{"compound": "Al3BP4", "space_group": "P-4m2", "system": "using the Ga3BP4 cell parameters", "method": "DD-RSH-CAM", "computed bandgap [eV]": 1.81}
{"compound": "NaLi2InCl6", "space_group": "R3", "method": "r2SCAN shifted to the HSE06 gap", "static refractive index n(0)": 1.73, "high-frequency dielectric constant ε_∞": 2.99, "refractive index n (λ = 589 nm)": 1.75, "Δn (long-wavelength limit)": 0.004, "double refraction for 589 nm light": 0.004, "V_d": 39}
{"compound": "CaAu2(SO4)4", "space_group": "C2/m", "method": "r2SCAN shifted to the HSE06 gap", "direct absorption onset at α = 1 μm⁻¹ [eV]": 3.79, "computed excess of the optical onset over the energy gap [eV]": 0.17, "direct absorption onset at α = 10 μm⁻¹ [eV]": 4.08, "589 nm absorption coefficient due to k-conserving transitions [per μm]": 0.00, "ideal PCE at 0.5 μm absorber thickness (direct transitions only) [%]": 0.4}
{"compound": "AlP0.625As0.375/Al0.9375In0.0625P heterojunction, pseudomorphic on GaP(001)", "method": "HSE06+SOC", "conduction band offset of Al0.9375In0.0625P with respect to AlP0.625As0.375 [eV]": 0.000, "valence band offset of AlP0.625As0.375 with respect to Al0.9375In0.0625P [eV]": 0.245, "computed energy gap of AlP0.625As0.375 [eV]": 1.904, "computed energy gap of Al0.9375In0.0625P [eV]": 2.150}
{"compound": "TiMoIr6", "space_group": "P-6m2", "method": "r2SCAN", "volume per atom [Å³/atom]": 14.3}
{"compound": "PtTe", "space_group": "R-3m", "system": "(0001) surface plane", "method": "r2SCAN", "workfunction [eV]": 4.73}
{"compound": "Gd7LuO12", "space_group": "I212121", "method": "r2SCAN", "magnetisation μ_0M [T]": 0.26}
{"compound": "CaIn2O4", "space_group": "Pnma", "method": "r2SCANh", "E_form [eV/atom]": -2.27}
{"compound": "Mg2Cu3Zn", "space_group": "P63/mmc", "method": "r2SCAN", "interband imaginary permittivity ε″ at 3 eV": 7.3, "interband imaginary permittivity ε″ at 5 eV": 3.9}
{"compound": "TiCu5Au6", "space_group": "Immm", "method": "r2SCAN", "Ti 3d partial density of states at the Fermi level per eV per Ti atom": 1.73, "Cu 3d partial density of states at the Fermi level per eV per Cu atom": 0.098, "Au 5d partial density of states at the Fermi level per eV per Au atom": 0.092}
{"compound": "SrFeF4", "space_group": "I4/mcm", "method": "r2SCAN+U", "maximum phonon wavenumber [1/cm]": 525, "highest long-wavelength LO phonon frequency ω_LO [1/cm]": 524, "DOS-weighted average phonon frequency ω_av [1/cm]": 227, "θ_D (from mean phonon frequency) [K]": 436, "maximum phonon gap [1/cm]": 46, "ZPVE [meV atom⁻¹]": 42.3}
{"compound": "La2MgAg3Ga4", "space_group": "P-4m2", "method": "r2SCAN", "E_form [eV/atom]": -0.44}
{"compound": "CdGeI4", "space_group": "C2/m", "method": "r2SCAN+rVV10", "computed lowest direct band-gap energy E_dir [eV]": 2.397}
{"compound": "Ti4MoC4", "space_group": "I4/m", "method": "r2SCAN", "remark": "metallic, and in good metals electrons carry most of the heat", "bulk-to-shear modulus ratio": 1.50, "v_l [km s⁻¹]": 8.86, "transverse sound velocity [km s⁻¹]": 5.26, "average speed of sound [km s⁻¹]": 5.83, "θ_D [K]": 776, "minimum lattice thermal conductivity [W/m·K]": 2.2}
{"compound": "Ca2ZrRh3", "space_group": "Cmmm", "method": "r2SCAN", "electronic density of states at the Fermi level N(E_F) [per eV per atom]": 0.41}
{"compound": "Ca2ScNi9", "space_group": "R-3m", "method": "r2SCAN", "⟨V_Bader⟩(Ca) [Å3]": 12.1, "⟨V_Bader⟩(Sc) [Å3]": 11.2, "⟨V_Bader⟩(Ni) [Å3]": 14.3}